At the DFT (r2SCAN) level, VMo4Cr (space group P4/mmm) shows an energy above the ground-state hull of 86 meV/atom, a cohesive energy of 5.10 eV atom⁻¹, a DOS at the Fermi level of 0.56 per eV per atom, a γ_bare of 7.86 mJ/(mol K²) and a crystallographic density Dx of 9.27 g/cm³.
At the DFT (r2SCAN) level, SnAg2Sr5 (space group I4/mcm, #140) shows an energy above the ground-state hull of 25 meV/atom, a cohesive energy of 2.65 eV atom⁻¹, a DOS at the Fermi level of 0.50 per eV per atom, a γ_bare of 9.52 mJ/(mol K²), a crystallographic density Dx of 4.43 g/cm³ and a formation energy per atom including spin-orbit coupling of -0.405 eV atom⁻¹.
According to r²SCAN+rVV10, ZrK4Te4 (space group P4_2/nmc, #137) has an isochoric molar heat capacity at 50 K of 129.6 J/(mol K), an isochoric molar heat capacity at 100 K of 185.4 J/(mol K), an isochoric molar heat capacity at 200 K of 212.4 J/(mol K), an isochoric molar heat capacity at 298 K of 218.7 J/(mol K), an isochoric molar heat capacity at 600 K of 223.2 J/(mol K) and an isochoric molar heat capacity at 1000 K of 224.1 J/(mol K).
According to DFT (r2SCAN), Pt4ZrSc3 (space group I4/mmm, #139) has an energy above the ground-state hull of 72 meV/atom, a cohesive energy of 6.28 eV atom⁻¹, a DOS at the Fermi level of 0.69 per eV per atom, a γ_bare of 13.04 mJ/(mol K²), a crystallographic density Dx of 11.59 g/cm³ and a formation energy per atom including spin-orbit coupling of -1.198 eV atom⁻¹.
According to DFT (r2SCAN), Ca2V2O9 (space group C2/c, #15) has a S_vib(50 K) of 35 J/(mol K), a S_vib(100 K) of 100 J/(mol K), a S_vib(200 K) of 217 J/(mol K), a S_vib(298 K) of 308 J/(mol K), a S_vib(600 K) of 497 J/(mol K) and a S_vib(1000 K) of 653 J/(mol K).
At the DFT (r2SCAN) level, FeMgGe (space group Pnma, #62) shows an energy above the ground-state hull of 104 meV/atom, a cohesive energy of 3.52 eV atom⁻¹, a DOS at the Fermi level of 0.29 per eV per atom, a γ_bare of 2.10 mJ/(mol K²) and a crystallographic density Dx of 5.20 g/cm³.
According to DFT (r2SCAN), ZrIrPtCu (space group Pmmm) has an energy above the ground-state hull of 27 meV/atom, a cohesive energy of 6.35 eV atom⁻¹, a DOS at the Fermi level of 0.21 per eV per atom, a γ_bare of 2.00 mJ/(mol K²), a crystallographic density Dx of 14.7 g/cm³ and a formation energy per atom including spin-orbit coupling of -0.733 eV atom⁻¹.
According to r²SCAN+rVV10, MnRbSb (space group P4/nmm, #129) has an isochoric molar heat capacity at 50 K of 37.5 J/(mol K), an isochoric molar heat capacity at 100 K of 60.0 J/(mol K), an isochoric molar heat capacity at 200 K of 70.5 J/(mol K), an isochoric molar heat capacity at 298 K of 72.9 J/(mol K), an isochoric molar heat capacity at 600 K of 74.4 J/(mol K) and an isochoric molar heat capacity at 1000 K of 74.7 J/(mol K).